Simulation summary

| Formula | Space group | Method | Result |
|---|---|---|---|
| TiAsH | F-43m | MS2 | unit cell volume (12 atoms) 188.8 Å³; volume per atom 15.73 Å³ |
| Si2GeC | P-4m2 | MACE-MPA-0 (machine-learned potential) | unit cell volume 59.43 Å³; number of formula units Z 1 |
| Pt2FeCr | P4/mmm | DFT (PBEsol) | unit cell volume (4 atoms) 53.83 Å³ |
| CdSn4Te5 | I4/m | r2SCAN meta-GGA | unit cell volume 628.3 Å³; number of atoms in the cell 20 |
| SrGeVO4 | Pnma | PBE+U | unit cell volume 418.3 Å³; number of formula units Z 4 |
| BaH2 | P4/nmm | r2SCAN+rVV10 | cell volume 110.5 Å³; number of formula units Z 2; volume per atom 18.41 Å³ |
| GaLuO3 | R-3c | DFT (PBEsol) | conventional cell volume (hexagonal axes, Z = 6) 322.4 Å³ |
| Ge2C | Imm2 | PET-OMAD-S (machine-learned potential) | unit-cell volume (Z = 4) 177.6 Å³ |
| hexagonal FeGe | P6/mmm | MACE-MPA-0 (machine-learned potential) | unit cell volume 85.16 Å³; number of atoms in the cell 6 |
| ordered Si2.5Ge0.5N4 | Pm | DFT (PBE) | unit cell volume 153.4 Å³; number of atoms in the cell 14; volume per atom 10.96 Å³ |
| SnGeSTe | Cm | r2SCAN meta-GGA | conventional cell volume 216.5 Å³; number of formula units Z 2; volume per atom 27.06 Å³ |
| Au2KPSe4 | I222 | HSE06 hybrid DFT | cell volume (16 atoms) 473.7 Å³; volume per atom 29.60 Å³ |